DFT results

Task: estimate the PET-MAD-S 1.6 (machine-learned potential) result for CdTe (P4$_{2}$/mnm).
Answer: unit-cell volume (Z = 4) 296.3 Å³

Q: What does DFT (PBEsol) give for As$_{2}$Ga$_{2}$InN (P1)?
A: The unit-cell volume (6 atoms) is 118.5 Å³.

Q: What does PET-OMAD-S (machine-learned potential) give for TiV2TaSi4 (Pmm2) (remark: doubtful: it relaxed to a cell whose proportions differ from the given one's by over 8%)?
A: The unit-cell volume is 111.9 Å³, the number of formula units Z is 1 and the volume per atom is 13.99 Å³.

Task: estimate the DFT (r2SCAN) result for KBiO2 (C2/c).
Answer: unit-cell volume 305.6 Å³ and number of atoms in the cell 16

Task: estimate the r2SCAN+rVV10 result for In$_{3}$ScSe$_{8}$Tl$_{4}$ (R$\bar{3}$m).
Answer: unit-cell volume (hexagonal axes) 1272 Å³ and number of formula units Z 3

Task: estimate the DFT (PBEsol) result for C$_{6}$Cu$_{3}$LiNa$_{2}$ (R32).
Answer: unit-cell volume (hexagonal axes, 36 atoms) 664.2 Å³

Q: What does hybrid DFT (HSE06) give for AuCu4 (I4/m)?
A: The unit-cell volume (10 atoms) is 131.9 Å³.

Task: estimate the PBE+D3 result for Li2InAs (P4/mmm).
Answer: unit-cell volume (Z = 1) 68.83 Å³ and volume per atom 17.21 Å³

Q: What does hybrid DFT (HSE06) give for Cd$_{2}$Se$_{3}$Sn$_{2}$Te (Pm)?
A: The unit-cell volume is 259.7 Å³ and the number of formula units Z is 1.

Task: estimate the DFT (r2SCAN) result for Mg$_{17}$SiZn$_{11}$ (Cm).
Answer: unit-cell volume (Z = 2) 1053 Å³

Task: estimate the DFT (PBEsol) result for As$_{2}$Li$_{5}$MoN (P4/mmm).
Answer: unit-cell volume (9 atoms) 118.6 Å³

Task: estimate the hybrid DFT (HSE06) result for AgAsCaO$_{4}$ (I$\bar{4}$).
Answer: unit-cell volume 249.8 Å³ and number of formula units Z 2

Q: What does DFT (PBEsol) give for Al$_{3}$As$_{4}$Ga (P$\bar{3}$m1)?
A: The unit-cell volume is 147.0 Å³ and the number of atoms in the cell is 8.

Q: What does GFN1-xTB (tight binding) give for rhombohedral In₂GaAlP₄ (R3m, #160)?
A: The unit-cell volume (hexagonal axes) is 573.3 Å³ and the number of atoms in the cell is 24.

Q: What does DFT (r2SCAN) give for Cr$_{3}$S$_{4}$ (P6$_{3}$/m)?
A: The unit-cell volume is 258.4 Å³ and the number of atoms in the cell is 14.

Task: estimate the DFT (r2SCAN) result for O$_{4}$SZn (I$\bar{4}$).
Answer: unit-cell volume (12 atoms) 179.3 Å³ and volume per atom 14.94 Å³